{"compound": "CuCd₂GaSe₄ (copper cadmium gallium selenide)", "space_group": "#121", "system": "holes", "method": "r2SCAN+SOC", "remark": "The undoped crystal's own electrons and holes change the coefficient by 10 μV/K or more up to 10¹⁸ per cm³ at 600 K and up to 10¹⁹ at 900 K, and the second set's often at heavier doping and lower temperature too. Those values, of which some even have their sign reversed, hang on the gap, and on giving electrons and holes the same relaxation time. r2SCAN usually makes a gap too narrow. HSE06 gives these bands a gap of 1.29 eV", "maximum S²σ/τ at 300 K for abs(S) ≥ 100 μV/K [×10¹⁰ W/(m K² s)]": 11}
{"compound": "Cu2HgSiS4", "space_group": "I-42m", "system": "electrons", "method": "r2SCAN+SOC", "remark": "The undoped crystal's own electrons and holes change the coefficient by 10 μV/K or more up to 10¹⁸ per cm³ at 900 K, and the second set's often at heavier doping and lower temperature too. Those values hang on the gap, and on giving electrons and holes the same relaxation time. r2SCAN usually makes a gap too narrow. HSE06 gives these bands a gap of 1.56 eV", "largest ratio of power factor to scattering time at 300 K [×10¹⁰ W/(m K² s)]": 6.1, "largest ratio of power factor to scattering time at 600 K [×10¹⁰ W/(m K² s)]": 18, "largest ratio of power factor to scattering time at 900 K [×10¹⁰ W/(m K² s)]": 32}
{"compound": "HfS3", "space_group": "P21/m", "system": "electrons", "method": "r2SCAN+SOC", "maximum S²σ/τ at 300 K for abs(S) ≥ 100 μV/K [×10¹⁰ W/(m K² s)]": 8.0, "maximum S²σ/τ at 600 K for abs(S) ≥ 100 μV/K [×10¹⁰ W/(m K² s)]": 29}
{"compound": "Na₅ReO₆ (sodium rhenium oxide)", "space_group": "#12", "system": "electron carriers", "method": "r2SCAN+SOC", "largest ratio of power factor to scattering time at 300 K [×10¹⁰ W/(m K² s)]": 12, "largest ratio of power factor to scattering time at 600 K [×10¹⁰ W/(m K² s)]": 17, "largest ratio of power factor to scattering time at 900 K [×10¹⁰ W/(m K² s)]": 15}
{"compound": "CuGeON", "space_group": "Pmc21", "system": "electrons", "method": "r2SCAN+SOC", "largest ratio of power factor to scattering time at 300 K [×10¹⁰ W/(m K² s)]": 3.0, "largest ratio of power factor to scattering time at 600 K [×10¹⁰ W/(m K² s)]": 12, "largest ratio of power factor to scattering time at 900 K [×10¹⁰ W/(m K² s)]": 26}
{"compound": "Ag₂BO₂F", "space_group": "#63", "system": "holes", "method": "r2SCAN+SOC", "largest ratio of power factor to scattering time at 300 K [×10¹⁰ W/(m K² s)]": 10, "largest ratio of power factor to scattering time at 600 K [×10¹⁰ W/(m K² s)]": 23, "largest ratio of power factor to scattering time at 900 K [×10¹⁰ W/(m K² s)]": 32}
{"compound": "HfTi₂Pt₄Sb₄ (hafnium titanium platinum antimonide)", "space_group": "#121", "system": "holes", "method": "r2SCAN+SOC", "remark": "The undoped crystal's own electrons and holes change the coefficient by 10 μV/K or more up to 10¹⁹ per cm³ at 900 K, and the second set's often at heavier doping and lower temperature too. Those values hang on the gap, and on giving electrons and holes the same relaxation time. HSE06 gives these bands a gap of 1.36 eV", "maximum S²σ/τ at 300 K for abs(S) ≥ 100 μV/K [×10¹⁰ W/(m K² s)]": 15}
{"compound": "Cd₂As₃I", "space_group": "#15", "system": "holes", "method": "HSE06+SOC", "maximum S²σ/τ at 300 K for abs(S) ≥ 100 μV/K [×10¹⁰ W/(m K² s)]": 11}
{"compound": "RhAs₂ (rhodium diarsenide)", "space_group": "#14", "system": "holes", "method": "r2SCAN+SOC", "remark": "The undoped crystal's own electrons and holes change the coefficient by 10 μV/K or more up to 10¹⁹ per cm³ at 600 K and up to 10²⁰ at 900 K, and the second set's often at heavier doping and lower temperature too. Those values hang on the gap, and on giving electrons and holes the same relaxation time. r2SCAN usually makes a gap too narrow. HSE06 gives these bands a gap of 0.68 eV", "maximum S²σ/τ at 300 K for abs(S) ≥ 100 μV/K [×10¹⁰ W/(m K² s)]": 21}
{"compound": "orthorhombic lanthanum orthotantalate", "system": "holes", "method": "r2SCAN+SOC", "largest ratio of power factor to scattering time at 300 K [×10¹⁰ W/(m K² s)]": 18, "largest ratio of power factor to scattering time at 600 K [×10¹⁰ W/(m K² s)]": 28, "largest ratio of power factor to scattering time at 900 K [×10¹⁰ W/(m K² s)]": 33}
{"compound": "NaBrO₂·3H₂O", "space_group": "#2", "system": "holes", "method": "r2SCAN+SOC", "remark": "The holes are so heavy that they may hop rather than move in bands, which the calculation assumes", "largest ratio of power factor to scattering time at 300 K [×10¹⁰ W/(m K² s)]": 5.5, "largest ratio of power factor to scattering time at 600 K [×10¹⁰ W/(m K² s)]": 5.6, "largest ratio of power factor to scattering time at 900 K [×10¹⁰ W/(m K² s)]": 5.5}
{"compound": "Li₂BaMg₂Si₂ (lithium barium magnesium silicide)", "space_group": "#166", "system": "holes", "method": "HSE06+SOC", "largest ratio of power factor to scattering time at 300 K [×10¹⁰ W/(m K² s)]": 7.0, "largest ratio of power factor to scattering time at 600 K [×10¹⁰ W/(m K² s)]": 15, "largest ratio of power factor to scattering time at 900 K [×10¹⁰ W/(m K² s)]": 27}
{"compound": "FeGeS", "space_group": "#14", "system": "electron carriers", "method": "r2SCAN+SOC", "remark": "The undoped crystal's own electrons and holes change the coefficient by 10 μV/K or more up to 10¹⁹ per cm³ at 600 K and up to 10²⁰ at 900 K, and the second set's often at heavier doping and lower temperature too. Those values hang on the gap, and on giving electrons and holes the same relaxation time. r2SCAN usually makes a gap too narrow", "largest ratio of power factor to scattering time at 300 K [×10¹⁰ W/(m K² s)]": 13, "largest ratio of power factor to scattering time at 600 K [×10¹⁰ W/(m K² s)]": 28, "largest ratio of power factor to scattering time at 900 K [×10¹⁰ W/(m K² s)]": 36}
{"compound": "moganite (silicon(IV) oxide)", "system": "holes", "method": "HSE06+SOC", "remark": "The holes are so heavy that they may hop rather than move in bands, which the calculation assumes", "largest ratio of power factor to scattering time at 300 K [×10¹⁰ W/(m K² s)]": 15, "largest ratio of power factor to scattering time at 600 K [×10¹⁰ W/(m K² s)]": 21, "largest ratio of power factor to scattering time at 900 K [×10¹⁰ W/(m K² s)]": 21}
{"compound": "Ta₂PdSe₆ (tantalum palladium selenide)", "space_group": "#12", "system": "electron carriers", "method": "r2SCAN+SOC", "remark": "The undoped crystal's own electrons and holes change the coefficient by 10 μV/K or more up to 10²¹ per cm³ at 300 K, up to 10²¹ at 600 K and up to 10²¹ at 900 K, and the second set's often at heavier doping and lower temperature too. Those values hang on the overlap, and on giving electrons and holes the same relaxation time. r2SCAN can close a real gap", "largest ratio of power factor to scattering time at 300 K [×10¹⁰ W/(m K² s)]": 1.1, "largest ratio of power factor to scattering time at 600 K [×10¹⁰ W/(m K² s)]": 1.9, "largest ratio of power factor to scattering time at 900 K [×10¹⁰ W/(m K² s)]": 3.9}
{"compound": "TaCl₄ (tantalum(IV) chloride)", "space_group": "#12", "system": "electron carriers", "method": "HSE06+SOC", "largest ratio of power factor to scattering time at 300 K [×10¹⁰ W/(m K² s)]": 7.7, "largest ratio of power factor to scattering time at 600 K [×10¹⁰ W/(m K² s)]": 13, "largest ratio of power factor to scattering time at 900 K [×10¹⁰ W/(m K² s)]": 14}
{"compound": "tetragonal scheelite bismuth vanadium tetraoxide", "system": "electron carriers", "method": "HSE06+SOC", "largest ratio of power factor to scattering time at 300 K [×10¹⁰ W/(m K² s)]": 21, "largest ratio of power factor to scattering time at 600 K [×10¹⁰ W/(m K² s)]": 35, "largest ratio of power factor to scattering time at 900 K [×10¹⁰ W/(m K² s)]": 41}
{"compound": "BaB2Se6", "space_group": "Cmce", "system": "electrons", "method": "r2SCAN+SOC", "largest ratio of power factor to scattering time at 300 K [×10¹⁰ W/(m K² s)]": 12, "largest ratio of power factor to scattering time at 600 K [×10¹⁰ W/(m K² s)]": 25, "largest ratio of power factor to scattering time at 900 K [×10¹⁰ W/(m K² s)]": 34}
{"compound": "BaGe₇P₁₂", "space_group": "#148", "system": "holes", "method": "HSE06+SOC", "maximum S²σ/τ at 300 K for abs(S) ≥ 100 μV/K [×10¹⁰ W/(m K² s)]": 11}
{"compound": "Bi₂SnSe₄ (bismuth tin selenide)", "space_group": "#166", "system": "electron carriers", "method": "HSE06+SOC", "largest ratio of power factor to scattering time at 300 K [×10¹⁰ W/(m K² s)]": 1.6, "largest ratio of power factor to scattering time at 600 K [×10¹⁰ W/(m K² s)]": 4.5, "largest ratio of power factor to scattering time at 900 K [×10¹⁰ W/(m K² s)]": 12}
{"compound": "K₄Be₃O₅ (potassium beryllium oxide)", "space_group": "#15", "system": "holes", "method": "HSE06+SOC", "remark": "The holes are so heavy that they may hop rather than move in bands, which the calculation assumes", "largest ratio of power factor to scattering time at 300 K [×10¹⁰ W/(m K² s)]": 5.6, "largest ratio of power factor to scattering time at 600 K [×10¹⁰ W/(m K² s)]": 7.8, "largest ratio of power factor to scattering time at 900 K [×10¹⁰ W/(m K² s)]": 9.4}
{"compound": "Al₂SiTe", "space_group": "#122", "system": "electron carriers", "method": "HSE06+SOC", "largest ratio of power factor to scattering time at 300 K [×10¹⁰ W/(m K² s)]": 9.4, "largest ratio of power factor to scattering time at 600 K [×10¹⁰ W/(m K² s)]": 26, "largest ratio of power factor to scattering time at 900 K [×10¹⁰ W/(m K² s)]": 49}
{"compound": "SnSiO₃", "space_group": "#148", "system": "electron carriers", "method": "HSE06+SOC", "largest ratio of power factor to scattering time at 300 K [×10¹⁰ W/(m K² s)]": 19, "largest ratio of power factor to scattering time at 600 K [×10¹⁰ W/(m K² s)]": 38, "largest ratio of power factor to scattering time at 900 K [×10¹⁰ W/(m K² s)]": 55}
{"compound": "MgTiNi₂Sb₂ (magnesium titanium nickel antimonide)", "space_group": "#122", "system": "electron carriers", "method": "r2SCAN+SOC", "remark": "The undoped crystal's own electrons and holes change the coefficient by 10 μV/K or more up to 10¹⁹ per cm³ at 600 K and up to 10²⁰ at 900 K, and the second set's often at heavier doping and lower temperature too. Those values, of which some even have their sign reversed, hang on the gap, and on giving electrons and holes the same relaxation time. HSE06 gives these bands a gap of 0.54 eV", "largest ratio of power factor to scattering time at 300 K [×10¹⁰ W/(m K² s)]": 12, "largest ratio of power factor to scattering time at 600 K [×10¹⁰ W/(m K² s)]": 32, "largest ratio of power factor to scattering time at 900 K [×10¹⁰ W/(m K² s)]": 50}